At the r2SCAN+U level, CuF6Ga in R-3 shows a bulk modulus B of 53 GPa.
According to DFT-r2SCAN, MgAg2In3 in P-4m2 has a bulk modulus B of 57 GPa.